With B1WC, we obtain for CdMn2SnO6 (R3) a calculated band-gap energy of 1.72 eV.
Calculations on Se (Cc, no. 9) with r2SCAN+rVV10 yield an E_f of 0.10 eV/atom. Experiment gives Se (amorphous, vitreous) a formation enthalpy of 5 kJ/mol, or 0.0518 eV/atom (298 K, relative to gray Se).
With r2SCAN with HSE06 band edges, we obtain for Nd vacancy in Sr2NdTaO6 (P21/c) (in the growth that favours it most) a defect formation energy at the valence band maximum (q = 0) of 4.52 eV, a defect formation energy at the valence band maximum (q = -2) of 7.13 eV and a defect formation energy at the valence band maximum (q = -3) of 8.53 eV.
With HSE06, we obtain for Mg incorporated on the In sublattice in Ag2InBS4 (I-4, no. 82) an acceptor ionization energy (0/-) of 0.11 eV and a charge-state transition level (0/-) under the CBM of 2.04 eV.
Calculations on Mn2Ni9Al (P4/mmm, no. 123) with r²SCAN yield an elastic constant C11 of 266 GPa, an elastic constant C12 of 150 GPa, an elastic constant C13 of 156 GPa, an elastic constant C33 of 262 GPa, an elastic constant C44 of 145 GPa and an elastic constant C66 of 144 GPa.
Calculations on SrCaSb (I4/mmm, no. 139) with r²SCAN yield a CBM shift per unit temperature at room temperature excluding lattice expansion of -0.05 meV/K, a fixed-lattice zero-point renormalisation of the conduction band edge of -14 meV and a fixed-lattice ΔE_CBM(300 K) of -25 meV.
With r²SCAN, we obtain for CuSeO4·H2O (P-1, no. 2) (for T = 300 K) a cutoff frequency for 50% of the phonon heat transport of 52 cm-1 and a cutoff frequency for 90% of the phonon heat transport of 154 cm-1.
Calculations on La3PdAlS7 (P6_3, no. 173) with HSE06 yield a calculated band-gap energy of 1.30 eV.
With r²SCAN, we obtain for Sr2Mg2P3 (C2/m, no. 12) a largest ω_LO among the polar modes of 381 cm-1.
With r2SCAN+rVV10, we obtain for AlTa4Te4 (Pbam) an E_f of -0.40 eV/atom.
With optB86b-vdW, we obtain for zinc-blende HgTe an E_f of -0.07 eV/atom. As measured, it has a formation enthalpy of -33.9 kJ/mol (298 K).
With r²SCAN, we obtain for a statistically disordered mixed crystal of Lu0.5Ti0.5B2 (P6/mmm, no. 191) an E_f of -0.88 eV/atom.
With r²SCAN, we obtain for CaAsP (C2, no. 5) (remark: signs depend on the cell's orientation) a r63^el of 0.52 pm/V, a r22^el of -2.26 pm/V, a r12^el of -1.50 pm/V, a r61^el of -1.16 pm/V, a r32^el of 0.23 pm/V and a r41^el of 0.27 pm/V.
With r²SCAN, we obtain for Y3Rh7P4 (C2/m) (remark: metallic, and in good metals electrons carry most of the heat) a ratio of bulk modulus to shear modulus of 2.20, a compressional wave velocity of 5.79 km/s, a transverse sound velocity of 3.08 km/s, an average sound velocity of 3.44 km/s, a Debye temperature (Θ_D) of 409 K and a minimal lattice thermal conductivity (k_min) of 1.1 W/(m K).
Calculations on LaPoF (P6_3/mmc, no. 194) with HSE06 yield a calculated band-gap energy of 1.29 eV.
Calculations on the (1 0 0) surface of Fe3Ir8 (C2/m, no. 12) (film thickness 4.1 Å) with HISS (remark: doubtful: it includes the strain energy of another functional's geometry) yield a γ_surf of 3.14 J/m2.
Calculations on SrPd2Ga5 (Immm) with r²SCAN yield an E_f of -0.56 eV/atom.
Calculations on C7H4FeN3O2S2 (P-1, no. 2) with r2SCAN+rVV10 shifted to the HSE06 gap yield a long-wavelength index of refraction of 2.07, an optical permittivity ε_opt of 4.28, an optical constant n at 589 nm of 2.19, an optical anisotropy Δn in the long-wavelength limit of 0.597, a Δn at 589 nm of 0.683 and an Abbe number V_d of 11.
Calculations on CoRh6Zn (C2/m, no. 12) with r²SCAN yield an E_f of -0.09 eV/atom.
With r²SCAN, we obtain for LiCrSnS4 (Imma, no. 74) (for T = 300 K) a κ_L along a of 11 W/(m K), a lattice thermal conductivity along [010] of 10 W/(m K) and a lattice thermal conductivity along [001] of 9.8 W/(m K).
Calculations on Sc4NiZn3 (P4/mmm, no. 123) with r²SCAN yield a bulk modulus B_0 of 90 GPa.
With HSE06 with r2SCAN's spin-orbit shift, we obtain for arsenene on WSi2N4 a calculated band gap of WSi2N4 of 2.730 eV and a calculated band gap of arsenene of 2.117 eV.
Calculations on MgZrRh (Pnma, no. 62) with r²SCAN yield an average atomic basin volume of magnesium from Bader analysis of 6.1 Å³, an average atomic basin volume of zirconium from Bader analysis of 16.4 Å³ and an average atomic basin volume of rhodium from Bader analysis of 33.0 Å³.
Calculations on Sc3PaS6 (P2_1/m, no. 11) with r²SCAN yield a saturation magnetization of 0.082 T and an electron spin polarisation at ε_F of 53 %.